Computed values

With rev-vdW-DF2, we obtain for TiNbWAl9 (Fmm2) a volume of the conventional unit cell (Z = 4) of 742.1 Å³.

With HSE06, we obtain for Ge2W (I4/mmm) a volume of the conventional unit cell (6 atoms) of 89.65 Å³ and a volume per atom of 14.94 Å³.